Simulation summary

Calculations on Sc4RuAu3 (space group P4/mmm) with DFT-r2SCAN yield an EFG tensor eigenvalue Vzz for Ru of 5.55 ×10²¹ V/m², an asymmetry parameter η of the Ru EFG tensor of 0.00, a Ru quadrupolar coupling magnitude of 61.7 MHz and a highest-frequency Ru NQR line of 18.5 MHz. Calculations on RbK2PdF5 (space group P4/mbm) with DFT-r2SCAN yield an EFG tensor eigenvalue Vzz for Rb of -3.38 ×10²¹ V/m², an asymmetry parameter η of the Rb EFG tensor of 0.00, a Rb quadrupolar coupling magnitude of 10.9 MHz, a highest-frequency Rb NQR line of 5.45 MHz, an EFG tensor eigenvalue Vzz for K of -2.45 ×10²¹ V/m² and an asymmetry parameter η of the K EFG tensor of 0.27. Calculations on SrRuO3 (space group P63/mmc) with DFT-r2SCAN yield an EFG tensor eigenvalue Vzz for Ru of 7.57 ×10²¹ V/m², an asymmetry parameter η of the Ru EFG tensor of 0.00, a Ru quadrupolar coupling magnitude of 84.2 MHz and a highest-frequency Ru NQR line of 25.3 MHz. With DFT-r2SCAN, we obtain for Nb2VRh (space group Ama2) an EFG tensor eigenvalue Vzz for V of -0.76 ×10²¹ V/m², an asymmetry parameter η of the V EFG tensor of 0.17, a V quadrupolar coupling magnitude of 0.961 MHz, a highest-frequency V NQR line of 0.205 MHz, an EFG tensor eigenvalue Vzz for Rh of 0.72 ×10²¹ V/m² and an asymmetry parameter η of the Rh EFG tensor of 0.55. Calculations on C5H6OS (space group P212121) with r²SCAN+rVV10 yield an EFG tensor eigenvalue Vzz for O of 17.2 ×10²¹ V/m², an asymmetry parameter η of the O EFG tensor of 0.82, an O quadrupolar coupling magnitude of 10.6 MHz, a highest-frequency O NQR line of 2.90 MHz, an EFG tensor eigenvalue Vzz for S of 16.4 ×10²¹ V/m² and an asymmetry parameter η of the S EFG tensor of 0.52. Calculations on Hf2FeCoIr2In2 (space group P-4m2) with DFT-r2SCAN yield an EFG tensor eigenvalue Vzz for Co of 0.66 ×10²¹ V/m², an asymmetry parameter η of the Co EFG tensor of 0.66, a Co quadrupolar coupling magnitude of 6.66 MHz, a highest-frequency Co NQR line of 1.36 MHz, an EFG tensor eigenvalue Vzz for In of -1.08 ×10²¹ V/m² and an asymmetry parameter η of the In EFG tensor of 0.71. With r²SCAN+rVV10, we obtain for Cs2LaTa6O3Br15 (space group P-31c) an EFG tensor eigenvalue Vzz for O of 1.77 ×10²¹ V/m², an asymmetry parameter η of the O EFG tensor of 0.92, an O quadrupolar coupling magnitude of 1.10 MHz and a highest-frequency O NQR line of 0.294 MHz. With DFT-r2SCAN, we obtain for La8Ir5Cu (space group I-4) an EFG tensor eigenvalue Vzz for Cu of -5.55 ×10²¹ V/m², an asymmetry parameter η of the Cu EFG tensor of 0.00, a Cu quadrupolar coupling magnitude of 29.5 MHz and a highest-frequency Cu NQR line of 14.8 MHz. With DFT-r2SCAN, we obtain for Nb6WIn (space group Pm-3) an EFG tensor eigenvalue Vzz for Nb of 12.5 ×10²¹ V/m², an asymmetry parameter η of the Nb EFG tensor of 0.93, a Nb quadrupolar coupling magnitude of 96.6 MHz, a highest-frequency Nb NQR line of 14.9 MHz, an EFG tensor eigenvalue Vzz for W of 0.00 ×10²¹ V/m² and an EFG tensor eigenvalue Vzz for In of 0.00 ×10²¹ V/m². With DFT-r2SCAN, we obtain for Pd2Pt5Cu2 (space group C2/m) an EFG tensor eigenvalue Vzz for Pd of -0.80 ×10²¹ V/m², an asymmetry parameter η of the Pd EFG tensor of 0.85, a Pd quadrupolar coupling magnitude of 12.7 MHz, a highest-frequency Pd NQR line of 3.45 MHz, an EFG tensor eigenvalue Vzz for Cu of 0.87 ×10²¹ V/m² and an asymmetry parameter η of the Cu EFG tensor of 0.10. Calculations on MnTeS (space group P3m1) with r²SCAN+rVV10 yield an EFG tensor eigenvalue Vzz for Mn of 0.94 ×10²¹ V/m², an asymmetry parameter η of the Mn EFG tensor of 0.00, a Mn quadrupolar coupling magnitude of 7.53 MHz, a highest-frequency Mn NQR line of 2.26 MHz, an EFG tensor eigenvalue Vzz for Te of -7.12 ×10²¹ V/m² and an asymmetry parameter η of the Te EFG tensor of 0.00. Calculations on CdBeTe2 (space group Pmc21) with r²SCAN+rVV10 yield an EFG tensor eigenvalue Vzz for Cd of -3.30 ×10²¹ V/m², an asymmetry parameter η of the Cd EFG tensor of 0.48, an EFG tensor eigenvalue Vzz for Be of -0.067 ×10²¹ V/m², an asymmetry parameter η of the Be EFG tensor of 0.91, a Be quadrupolar coupling magnitude of 0.085 MHz and a highest-frequency Be NQR line of 0.048 MHz. Calculations on paraelectric SbSI (space group Pnma) with r²SCAN+rVV10 yield an EFG tensor eigenvalue Vzz for Sb of -20.0 ×10²¹ V/m², an asymmetry parameter η of the Sb EFG tensor of 0.09, a Sb quadrupolar coupling magnitude of 263 MHz, a highest-frequency Sb NQR line of 78.8 MHz, an EFG tensor eigenvalue Vzz for S of -6.90 ×10²¹ V/m² and an asymmetry parameter η of the S EFG tensor of 0.93. With r²SCAN+rVV10, we obtain for C12H8INO2 (space group Fdd2) an EFG tensor eigenvalue Vzz for O of -21.8 ×10²¹ V/m², an asymmetry parameter η of the O EFG tensor of 0.71, an O quadrupolar coupling magnitude of 13.5 MHz, a highest-frequency O NQR line of 3.75 MHz, an EFG tensor eigenvalue Vzz for N of -2.46 ×10²¹ V/m² and an asymmetry parameter η of the N EFG tensor of 0.18. Calculations on TaRh4Pt7 (space group P-1) with DFT-r2SCAN yield an EFG tensor eigenvalue Vzz for Ta of 5.28 ×10²¹ V/m², an asymmetry parameter η of the Ta EFG tensor of 0.06, a Ta quadrupolar coupling magnitude of 405 MHz and a highest-frequency Ta NQR line of 86.7 MHz. With DFT-r2SCAN, we obtain for Rb2BiSbO4 (space group C2) an EFG tensor eigenvalue Vzz for Bi of -63.9 ×10²¹ V/m², an asymmetry parameter η of the Bi EFG tensor of 0.90, a Bi quadrupolar coupling magnitude of 652 MHz, a highest-frequency Bi NQR line of 101 MHz, an EFG tensor eigenvalue Vzz for Sb of -41.0 ×10²¹ V/m² and an asymmetry parameter η of the Sb EFG tensor of 0.61.